Task: estimate the PBEsol result for NaAgIn2Se4 (C2, monoclinic).
Answer: cell volume (16 atoms) 459.9 Å³

Task: estimate the r2SCAN result for GaAlSe2 (I4/mcm, tetragonal).
Answer: cell volume 380.9 Å³ and number of atoms in the cell 16

Task: estimate the r2SCAN result for rock-salt LiBr (Fm-3m).
Answer: cell volume (Z = 4) 166.1 Å³ and volume per atom 20.76 Å³

Q: What does PBEsol give for CoCuAl3 (P3m1, trigonal)?
A: The cell volume is 69.09 Å³ and the number of formula units Z is 1.

Task: estimate the SCAN+rVV10 result for YGeTaO6 (P-31c, trigonal).
Answer: cell volume 216.8 Å³, number of formula units Z 2 and volume per atom 12.04 Å³

Task: estimate the PET-OMAD-S (machine-learned potential) result for MgBe2N2 (P-3m1, trigonal).
Answer: cell volume (Z = 1) 37.95 Å³

Task: estimate the SG4 result for Pt3O4 (Pm-3n, cubic).
Answer: cell volume 173.3 Å³ and number of formula units Z 2

Task: estimate the r2SCAN result for Cs2Li2TiO4 (Ibam, orthorhombic).
Answer: cell volume 594.0 Å³ and number of atoms in the cell 36

Q: What does PBEsol give for Zn3S2Se (P-3m1, trigonal)?
A: The cell volume (6 atoms) is 99.68 Å³.

Q: What does GFN1-xTB (tight binding) give for omega-phase Nb?
A: The cell volume (3 atoms) is 59.60 Å³ and the volume per atom is 19.87 Å³.

Q: What does Stillinger-Weber (force field) give for ZnTe (P6_422, hexagonal) (remark: doubtful: it relaxed to a cell whose proportions differ from the given one's by over 8%)?
A: The cell volume (6 atoms) is 160.8 Å³.

Task: estimate the r2SCAN result for YIrCuIn (F-43m, cubic).
Answer: cell volume (16 atoms) 293.3 Å³ and volume per atom 18.33 Å³

Task: estimate the PBEsol result for Cs3MgCl5 (I4/mcm, tetragonal).
Answer: cell volume 1223 Å³ and number of atoms in the cell 36

Task: estimate the r2SCAN+rVV10 result for Rb2Se5 (P2_12_12_1, orthorhombic).
Answer: cell volume (28 atoms) 876.1 Å³

Q: What does GAM give for CrSi2 (Fddd)?
A: The cell volume is 263.6 Å³ and the number of formula units Z is 8.

Q: What does PBE give for In5AlAs2Sb4 (Pm, monoclinic)?
A: The cell volume is 396.1 Å³, the number of formula units Z is 1 and the volume per atom is 33.01 Å³.